DFT results

r²SCAN predicts that MgRh3Ga2 (P-3m1) has a total spin moment of 0.00 μB per formula unit. r²SCAN+rVV10 predicts that InC2 (P42/mmc) has a total spin moment of 0.00 μB per formula unit. r²SCAN predicts that Sc2ZrCo4Ge4 (Immm) has a total spin moment of 0.00 μB per formula unit. r²SCAN predicts that Co2Pt2Cu3 (I4mm) (remark: another spin order may be lower) has a total spin moment of 4.50 μB per formula unit. r²SCAN gives NiCu2 (P-3m1) (remark: the magnetic order is undecided) a total spin moment of 0.00 μB per formula unit. mBEEF predicts that Fe2ZnAl (I-4m2) (remark: another spin order may be lower) has a total spin moment of 4.92 μB per formula unit. r²SCAN predicts that SrCaCuH6 (F-43m) has a total spin moment of 0.00 μB per formula unit. GGA-PBEsol gives HfVSe4 (Pc) (remark: another spin order may be lower) a total spin moment of 1.02 μB per formula unit. HISS gives Hf2ZrMoSe8 (C2/m) (remark: not the ground state) a total spin moment of 2.08 μB per formula unit. GGA-PBE predicts that HfMo (Pm-3m) has a total spin moment of 0.00 μB per formula unit. r²SCAN gives K2Ba2SCl4 (I4/mmm) a total spin moment of 0.00 μB per formula unit. r²SCAN gives Ta3WC2As2 (P3m1) a total spin moment of 0.00 μB per formula unit. r²SCAN gives La2U2S9 (Pmma) a total spin moment of 3.48 μB per formula unit. revPBE gives Fe5Co2MnPtNi (Pm) (remark: another spin order may be lower) a total spin moment of 22.16 μB per formula unit. GGA-PBEsol gives C15 ScCo2 a total spin moment of 1.40 μB per formula unit. r²SCAN gives NaCrAsO (Pmma) a total spin moment of 2.0 μB per formula unit.